Computed values

Task: estimate the r2SCAN result for tetragonal FePdPtAg (P4mm, tetragonal).
Answer: reflectance (450 nm) 62 %, reflectance (550 nm) 57 %, reflectance (633 nm) 59 % and reflectance (650 nm) 60 %

Task: estimate the r2SCAN result for monoclinic Mg$_2$MnIn$_3$S$_8$ (C2/m, monoclinic).
Answer: elastic constant (C46) 11.8 GPa

Q: What does r2SCAN give for monoclinic Rb$_3$K(O$_2$)$_3$ (C2/c, monoclinic)?
A: The nearest neighbours (O–O) is 1.36 Å, the nearest neighbours (Rb–O) is 2.67 Å and the nearest neighbours (K–O) is 2.71 Å.

Q: What does HSE03 give for the point defect $\mathrm{Sb_{Bi}}$ (site 2 of 2) in triclinic BaBiO$_3$ (barium bismuthate) (P$\bar{1}$, triclinic) (1 in 6)?
A: The density of states within about 0.4 eV of the Fermi level is 0.003 states/eV per atom.

Task: estimate the r2SCAN result for the (100) surface of cubic TaO (tantalum monoxide) (Pm$\bar{3}$m, cubic).
Answer: surface energy 1.81 J/m²

Q: What does r²SCAN+D3(BJ) give for triclinic C$_{18}$H$_{12}$N$_2$Se$_2$ (P$\bar{1}$, triclinic) (remark: doubtful: it relaxed to a cell whose proportions differ from the given one's by over 8%)?
A: The lowest optical phonon at the zone centre (negative if imaginary) is 44.14 cm⁻¹.

Q: What does r2SCAN give for the (011) surface of Sc5Sb3 (Pnma) (ending in Sb over Sc)?
A: The surface energy is 1.03 J/m².

Q: What does r²SCAN+rVV10 give for cubic NdSb (100)/tetragonal BPO$_4$ (100)?
A: The shortest distance across is 2.68 Å and the interface dipole is 0.79 eV.